First-principles data

cubic Ru9Zn7Sb8 (ruthenium zinc antimonide) (space group Fm-3m) by DFT-r2SCAN → energy above the hull (EAH) 0.0 meV atom⁻¹, cohesive energy Ec 3.86 eV/atom, DOS(EF) 0.38 per eV per atom, unrenormalized Sommerfeld coefficient γ0 21.1 mJ/(mol K²), ρ 9.22 g cm⁻³, heat of formation with spin-orbit effects included -0.220 eV/atom
MgTiAuIn (space group P4mm) by DFT-r2SCAN → energy above the hull (EAH) 73 meV atom⁻¹, cohesive energy Ec 3.42 eV/atom, DOS(EF) 0.37 per eV per atom, unrenormalized Sommerfeld coefficient γ0 3.48 mJ/(mol K²), ρ 8.36 g cm⁻³, heat of formation with spin-orbit effects included -0.378 eV/atom
Mg2Pd5Te (space group Pbam) by DFT-r2SCAN → energy above the hull (EAH) 16 meV atom⁻¹, cohesive energy Ec 3.83 eV/atom, DOS(EF) 0.44 per eV per atom, unrenormalized Sommerfeld coefficient γ0 8.24 mJ/(mol K²), ρ 9.07 g cm⁻³, heat of formation with spin-orbit effects included -0.546 eV/atom
La6PdAg2 (space group Amm2) by DFT-r2SCAN → energy above the hull (EAH) 37 meV atom⁻¹, cohesive energy Ec 4.00 eV/atom, DOS(EF) 0.92 per eV per atom, unrenormalized Sommerfeld coefficient γ0 19.62 mJ/(mol K²), ρ 6.98 g cm⁻³
Y5Mn2C7 (space group Cmmm) by DFT-r2SCAN → energy above the hull (EAH) 61 meV atom⁻¹, cohesive energy Ec 6.11 eV/atom, DOS(EF) 0.15 per eV per atom, unrenormalized Sommerfeld coefficient γ0 4.9 mJ/(mol K²), ρ 5.34 g cm⁻³
orthorhombic Ti5Ru6In intermetallic (space group Immm) by DFT-r2SCAN → energy above the hull (EAH) 3 meV atom⁻¹, cohesive energy Ec 6.02 eV/atom, DOS(EF) 0.26 per eV per atom, unrenormalized Sommerfeld coefficient γ0 7.2 mJ/(mol K²), ρ 9.02 g cm⁻³
tetragonal LaTi2Co2 intermetallic (space group I4/mmm) by DFT-r2SCAN → energy above the hull (EAH) 238 meV atom⁻¹, cohesive energy Ec 4.64 eV/atom, DOS(EF) 0.85 per eV per atom, unrenormalized Sommerfeld coefficient γ0 10.00 mJ/(mol K²), ρ 6.65 g cm⁻³
tetragonal VNiPt14 intermetallic (space group P4/mmm) by DFT-r2SCAN → energy above the hull (EAH) 19 meV atom⁻¹, cohesive energy Ec 5.73 eV/atom, DOS(EF) 1.23 per eV per atom, unrenormalized Sommerfeld coefficient γ0 46.2 mJ/(mol K²), ρ 19.8 g cm⁻³, heat of formation with spin-orbit effects included -0.162 eV/atom
tetragonal BaAu4In2 intermetallic (space group I4/mcm) by DFT-r2SCAN → energy above the hull (EAH) 47 meV atom⁻¹, cohesive energy Ec 3.42 eV/atom, DOS(EF) 0.44 per eV per atom, unrenormalized Sommerfeld coefficient γ0 7.21 mJ/(mol K²), ρ 11.67 g cm⁻³, heat of formation with spin-orbit effects included -0.499 eV/atom
hexagonal Fe3GaAs (iron gallium arsenide) (space group P-6m2) by DFT-r2SCAN → energy above the hull (EAH) 119 meV atom⁻¹, cohesive energy Ec 4.01 eV/atom, DOS(EF) 0.50 per eV per atom, unrenormalized Sommerfeld coefficient γ0 5.85 mJ/(mol K²), ρ 7.42 g cm⁻³
SrCaSi2 (space group Amm2) by DFT-r2SCAN → energy above the hull (EAH) 13 meV atom⁻¹, cohesive energy Ec 3.87 eV/atom, DOS(EF) 0.31 per eV per atom, unrenormalized Sommerfeld coefficient γ0 2.96 mJ/(mol K²), ρ 2.96 g cm⁻³
monoclinic Y3Zn4Si2 (yttrium zinc silicide) (space group C2/m) by DFT-r2SCAN → energy above the hull (EAH) 12 meV atom⁻¹, cohesive energy Ec 3.69 eV/atom, DOS(EF) 0.40 per eV per atom, unrenormalized Sommerfeld coefficient γ0 8.46 mJ/(mol K²), ρ 5.51 g cm⁻³
monoclinic LiNd2RhO6 (lithium neodymium rhodium oxide) (space group P2_1/c) by DFT-r2SCAN → energy above the hull (EAH) 0.0 meV atom⁻¹, DOS(EF) 0.13 per eV per atom, unrenormalized Sommerfeld coefficient γ0 3.0 mJ/(mol K²), ρ 6.91 g cm⁻³, total magnetic moment without the 4f contribution 2 μB per formula unit
SrAl (space group Cmcm) by DFT-r2SCAN → energy above the hull (EAH) 43 meV atom⁻¹, cohesive energy Ec 2.91 eV/atom, DOS(EF) 0.77 per eV per atom, unrenormalized Sommerfeld coefficient γ0 3.64 mJ/(mol K²), ρ 2.81 g cm⁻³; vs experiment: SrAl (phase not stated): density = 2.782 g/cm³ (X-ray density)
YAg6Al2 (space group P4/mmm) by DFT-r2SCAN → energy above the hull (EAH) 58 meV atom⁻¹, cohesive energy Ec 3.34 eV/atom, DOS(EF) 0.43 per eV per atom, unrenormalized Sommerfeld coefficient γ0 9.09 mJ/(mol K²), ρ 7.77 g cm⁻³
monoclinic Au4GaSn intermetallic (space group C2/m) by DFT-r2SCAN → energy above the hull (EAH) 67 meV atom⁻¹, cohesive energy Ec 3.35 eV/atom, DOS(EF) 0.38 per eV per atom, unrenormalized Sommerfeld coefficient γ0 5.40 mJ/(mol K²), ρ 13.52 g cm⁻³, heat of formation with spin-orbit effects included -0.052 eV/atom
Ca2MgRh5Si2 (space group P4/mbm) by DFT-r2SCAN → energy above the hull (EAH) 5 meV atom⁻¹, cohesive energy Ec 5.03 eV/atom, DOS(EF) 0.37 per eV per atom, unrenormalized Sommerfeld coefficient γ0 8.7 mJ/(mol K²), ρ 6.88 g cm⁻³
Nb3Mo3Al2 (space group R32) by DFT-r2SCAN → energy above the hull (EAH) 30 meV atom⁻¹, cohesive energy Ec 5.68 eV/atom, DOS(EF) 0.94 per eV per atom, unrenormalized Sommerfeld coefficient γ0 17.76 mJ/(mol K²), ρ 7.94 g cm⁻³
tetragonal Ti4Co intermetallic (space group I4/m) by DFT-r2SCAN → energy above the hull (EAH) 48 meV atom⁻¹, cohesive energy Ec 4.81 eV/atom, DOS(EF) 1.17 per eV per atom, unrenormalized Sommerfeld coefficient γ0 13.75 mJ/(mol K²), ρ 5.36 g cm⁻³
rhombohedral Yb2CoIr3 intermetallic (space group R-3m) by DFT-r2SCAN → energy above the hull (EAH) 0.0 meV atom⁻¹, cohesive energy Ec 5.64 eV/atom, DOS(EF) 1.67 per eV per atom, unrenormalized Sommerfeld coefficient γ0 23.58 mJ/(mol K²), ρ 16.07 g cm⁻³, heat of formation with spin-orbit effects included -0.660 eV/atom
tetragonal PuPb2 intermetallic (space group I4_1/amd) by DFT-r2SCAN → energy above the hull (EAH) 19 meV atom⁻¹, cohesive energy Ec 3.33 eV/atom, DOS(EF) 1.01 per eV per atom, unrenormalized Sommerfeld coefficient γ0 7.11 mJ/(mol K²), ρ 12.6 g cm⁻³, heat of formation with spin-orbit effects included -0.376 eV/atom
Ti6CuAl (space group P-6m2) by DFT-r2SCAN → energy above the hull (EAH) 66 meV atom⁻¹, cohesive energy Ec 4.57 eV/atom, DOS(EF) 0.73 per eV per atom, unrenormalized Sommerfeld coefficient γ0 13.68 mJ/(mol K²), ρ 4.84 g cm⁻³
cubic ScPdZnIn intermetallic (space group F-43m) by DFT-r2SCAN → energy above the hull (EAH) 27 meV atom⁻¹, cohesive energy Ec 3.62 eV/atom, DOS(EF) 0.40 per eV per atom, unrenormalized Sommerfeld coefficient γ0 3.76 mJ/(mol K²), ρ 7.85 g cm⁻³
rhombohedral Ti3Pd2In2 intermetallic (space group R-3m) by DFT-r2SCAN → energy above the hull (EAH) 16 meV atom⁻¹, cohesive energy Ec 4.31 eV/atom, DOS(EF) 0.41 per eV per atom, unrenormalized Sommerfeld coefficient γ0 6.86 mJ/(mol K²), ρ 7.94 g cm⁻³